Dy$_{2}$Hg$_{3}$ [P2$_{1}$/m] by r2SCAN => Allen-Dynes logarithmic average frequency ω$_{ln}$ calculated with the r2SCAN functional 5.8 meV, clean-limit London penetration depth (r2SCAN) 95 nm, ξ$_{0}$ (clean limit, r2SCAN) 1396 nm, r2SCAN-calculated λ × mean-squared phonon energy 28 meV²
Hf$_{7}$Te$_{2}$S [R-3m] by r2SCAN => Allen-Dynes logarithmic average frequency ω$_{ln}$ calculated with the r2SCAN functional 6.6 meV, clean-limit London penetration depth (r2SCAN) 102 nm, ξ$_{0}$ (clean limit, r2SCAN) 114 nm, relative spread of the superconducting gap Δ$_{k}$ across the Fermi surface in r2SCAN 152 %, λ⟨ω²⟩ 52 meV²
ZrTi$_{2}$Ga$_{4}$ [I4/mmm] by r2SCAN => Allen-Dynes logarithmic average frequency ω$_{ln}$ calculated with the r2SCAN functional 15.9 meV, clean-limit London penetration depth (r2SCAN) 60 nm, ξ$_{0}$ (clean limit, r2SCAN) 677 nm, r2SCAN-calculated λ × mean-squared phonon energy 180 meV²